rhombohedral Sr₃Th₃PuN₈ (R3̄m, #166); r2SCAN meta-GGA; electrons per atom (filled shells, Th 6d): 1.7; band centre from the valence band top (filled shells, Th 6d): -2.67 eV; electrons per atom (filled shells, Th 5f): 0.7; band centre from the valence band top (filled shells, Th 5f): -1.84 eV; electrons per atom (filled shells, Pu 6d): 1.8; band centre from the valence band top (filled shells, Pu 6d): -3.00 eV
MgZn<sub>5</sub>Se<sub>6</sub> (Pmm2, No. 25); HSE06 hybrid DFT; calculated band gap: 2.58 eV
Mn<sub>2</sub>SnGe (Cmcm, No. 63); r2SCAN meta-GGA; energy of formation: 0.08 eV per atom
monoclinic Nb6C5 (C2/m), at 600 K; r2SCAN meta-GGA; cubic forces at classical thermal displacements percent of harmonic: 16; four phonon percent of heat carrying phonons scattering: 22
ZrTiN (Pmmn, No. 59); r2SCAN meta-GGA; highest mode slope: 4.9 cm-1/GPa; highest mode Gruneisen parameter: 1.23; least Gruneisen parameter of modes from 50 cm-1: 0.48; bulk modulus: 157 GPa
Fe<sub>5</sub>NiGa<sub>2</sub> (I4/mmm, No. 139); DFT-LDA; net moment: 1.44 μB per atom
SrAg<sub>2</sub>GeS<sub>4</sub> (I-42m, No. 121); HSE06 hybrid DFT; calculated least direct gap: 1.92 eV
TiCoRhCu (Pmmm, No. 47); r2SCAN meta-GGA; interband ε2 (3 eV): 20; interband ε2 (5 eV): 7.8
LuNiO3 (P21/c), at 600 K; r2SCAN+U; frequency below which heat is carried in 100 nm grains (50%): 72 cm-1; frequency below which heat is carried in 100 nm grains (90%): 289 cm-1
Cu<sub>2</sub>Cr<sub>3</sub>HfS<sub>8</sub> (Pmna, No. 53); r2SCAN meta-GGA; field gradient Vzz (Cu): -0.84 ×10²¹ V/m²; field gradient's asymmetry (Cu): 0.14; quadrupole coupling size (Cu): 4.48 MHz; highest NQR line (Cu): 2.25 MHz; field gradient Vzz (Hf): 2.89 ×10²¹ V/m²; field gradient's asymmetry (Hf): 0.04
In<sub>2</sub>PbTe (I-42d, No. 122); HSE06+D3; density: 6.50 g/cm³; energy above competing phases: 197 meV/atom
VCo<sub>3</sub>S<sub>4</sub> (P-43m, No. 215); r2SCAN meta-GGA; lowest optical phonon at the zone centre (negative if imaginary): 118.4 cm⁻¹
Ge, Na<sub>Ge</sub> center; r2SCAN with HSE06 band edges; zero phonon line (hole capture at charge -3): 0.49 eV; relaxation energy (hole capture at charge -3): 0.16 eV; emission peak if radiative (hole capture at charge -3): 0.34 eV; emission width at 300 K (hole capture at charge -3): 0.21 eV
CsBaCuF<sub>6</sub> (C2/m, No. 12); r2SCAN meta-GGA; net moment: 0.00 μB per atom
Zn<sub>4</sub>TeSe<sub>3</sub> (P-43m, No. 215), selenium hopping between interstitial positions, path: the easiest; r2SCAN+rVV10 on a learned potential's paths; migration barrier: 0.74 eV
Ti<sub>4</sub>PdZn (P4/mmm, No. 123); r2SCAN meta-GGA; mean Bader basin volume (Ti): 13.2 Å³; mean Bader basin volume (Pd): 21.6 Å³; mean Bader basin volume (Zn): 19.2 Å³